Computed values

r2SCAN+rVV10 run on CuRuSc₂ (P4/mmm), (110) surface finished: work function = 4.00 eV
PBEsol run on Ti₂ScN₃ (Immm) finished: volume = 9.8 Å³/atom
r2SCAN run on Ir₉CoV₂ (P4/mmm) (remark: metallic, and in good metals electrons carry most of the heat) finished: bulk over shear modulus = 1.60, longitudinal sound speed = 5.66 km/s, transverse sound speed = 3.30 km/s, mean sound speed = 3.66 km/s, Debye temperature = 455 K, minimum lattice thermal conductivity = 1.2 W/(m K)
r2SCAN run on α-Zn₃P₂O₈ (C2/c), (001) surface, top layer ZnO, then O finished: filled surface states above valence top = 0.47 eV, tensile surface stress averaged over directions = -1.0 N/m
r2SCAN+rVV10 run on C12H12Br3N2Sb (P-1) finished: elastic constant (C24) = -2.5 GPa, elastic constant (C25) = -1.1 GPa, elastic constant (C26) = 18.3 GPa, elastic constant (C34) = -0.1 GPa, elastic constant (C35) = 1.0 GPa, elastic constant (C36) = -3.0 GPa
HSE06 run on ReUB₄ (Cmmm), (010) surface, 9.3 Å film (remark: doubtful: it includes the strain energy of another functional's geometry) finished: surface energy = 2.94 J/m2
r2SCAN run on Pd₃Mn (P6₃/mmc) finished: magnetisation = 0.98 T, spin polarisation at Fermi level = -68 %
r2SCAN with HSE06 band edges run on fergusonite YNbO4 (C2/c), interstitial Y, in the growth that favours it most (remark: further charges may be stable) finished: formation energy with Fermi level at valence band top (charge +3) = -5.73 eV, formation energy with Fermi level at valence band top (charge +2) = -2.34 eV, formation energy with Fermi level at valence band top (charge +1) = 1.44 eV
r2SCAN run on RuRhCa₂O₆ (P2₁/c) finished: energy of formation = -2.02 eV/atom
r2SCAN run on Ca(SCN)2 (C2/c) finished: highest phonon frequency = 2127 cm-1, highest longitudinal phonon frequency at gamma = 2127 cm-1, mean phonon frequency = 468 cm-1, Debye temperature of the mean phonon frequency = 898 K, widest phonon gap = 1246 cm-1, zero point energy = 87.1 meV/atom
r2SCAN run on Ga₂HfGe (I4/mmm) finished: colour CIELAB (L*) = 84, colour CIELAB (a*) = 0.00, colour CIELAB (b*) = -1, colour CIELAB (C*) = 1
r2SCAN+rVV10 run on Al2(TeO3)3 (P63/m) finished: hole self-trapping energy = 0.61 eV, depth of the self-trapped hole's level = 1.92 eV
r2SCAN+rVV10 run on AlAgBrCl₃ (P1) finished: mean Bader basin volume (Ag) = 23.7 Å³, mean Bader basin volume (Al) = 4.7 Å³, mean Bader basin volume (Br) = 38.1 Å³, mean Bader basin volume (Cl) = 32.7 Å³
r2SCAN run on Hf₂MgN₃ (C2/m) finished: density = 10.42 g/cm³, energy above competing phases = 29 meV/atom, cohesive energy = 6.55 eV/atom, states at Fermi level = 0.21 per eV per atom
r2SCAN run on InTi₂ScC (P4/mmm) finished: mean Bader charge (Sc) = 1.51 e, mean Bader charge (Ti) = 1.28 e, mean Bader charge (In) = -1.73 e, mean Bader charge (C) = -2.35 e
r2SCAN run on Mn₃Ta₂Ge (P6₃/mmc) finished: nearest neighbours (Mn–Mn) = 2.39 Å, nearest neighbours (Mn–Ge) = 2.46 Å, nearest neighbours (Ta–Mn) = 2.85 Å
r2SCAN run on FeVNb₆ (I4/mmm) finished: shear modulus = 47.2 GPa, Young's modulus = 129 GPa, Poisson ratio = 0.37, density = 8.29 g/cm³, hydrostatic bulk modulus = 164 GPa, universal anisotropy index = 0.43
derived from diffusion Monte Carlo on cohesion (with LDA's fixed nodes) and from the RPA on formation and cohesion (on r2SCAN's orbitals) run on Mg₆Se₅S (C2/m) finished: shortfall of the RPA's cohesive energy = 0.15 eV per atom
PET-OMat-S (machine-learned potential) run on MgPbSSe (C2/m) (remark: without LO-TO splitting) finished: top optical phonon = 312 cm-1
HSE06 run on Mo₃W₄ (R-3m), +1.2% biaxial strain in the (0001) plane finished: volume = 15.9 Å³/atom
r2SCAN run on Nb₄AmNaO₁₂ (I4/mmm) finished: electron density of states mass = 7.0 m_e, effective density of conduction states at 300 K = 4.6e+20 per cm³, distance to the next conduction band of its spin = 1.01 eV, distance to the conduction bottom of the other spin = 0.37 eV, hole mass = 2.5 m_e, hole density of states mass = 6.3 m_e
r2SCAN+U run on SnCu₃Ba₄O₉ (Pm-3n) finished: energy of formation = -2.07 eV/atom
r2SCAN run on CaHfIr2Al (I-4m2) finished: plasma frequency = 3.71 eV, rms Fermi velocity = 4.86 ×10⁵ m/s, resistivity times mean free path = 18.4 ×10⁻¹⁶ Ω m², lowest plasma frequency = 3.51 eV, highest plasma frequency = 4.09 eV, resistivity times mean free path along best axis = 14.8 ×10⁻¹⁶ Ω m²
r2SCAN run on Cr₃MoV₂ (Cmmm) finished: resistivity times mean free path along worst axis = 10.2 ×10⁻¹⁶ Ω m², spin polarisation of current = -19 %